First-principles data

DFT-r2SCAN predicts that Fr4NaHg3F12 [Im-3m] has a field gradient Vzz (Fr) of -1.85 ×10²¹ V/m², a field gradient's asymmetry (Fr) of 0.00 and a field gradient Vzz (Na) of 0.00 ×10²¹ V/m².
DFT-r2SCAN gives Ta3Sr2FrO10 [P4/mmm] a field gradient Vzz (Fr) of 3.82 ×10²¹ V/m², a field gradient's asymmetry (Fr) of 0.00, a field gradient Vzz (Sr) of 1.83 ×10²¹ V/m², a field gradient's asymmetry (Sr) of 0.00, a quadrupole coupling size (Sr) of 13.5 MHz and a highest NQR line (Sr) of 2.25 MHz.
r²SCAN+U predicts that NiP2O6 [C2/c] has a field gradient Vzz (Ni) of -0.53 ×10²¹ V/m², a field gradient's asymmetry (Ni) of 0.46, a quadrupole coupling size (Ni) of 2.07 MHz, a highest NQR line (Ni) of 1.07 MHz, a field gradient Vzz (P) of -7.52 ×10²¹ V/m² and a field gradient's asymmetry (P) of 0.28.
r²SCAN+rVV10 gives C24H32N2O4 [P-1] a field gradient Vzz (N) of -7.91 ×10²¹ V/m², a field gradient's asymmetry (N) of 0.04, a quadrupole coupling size (N) of 3.91 MHz and a highest NQR line (N) of 2.97 MHz.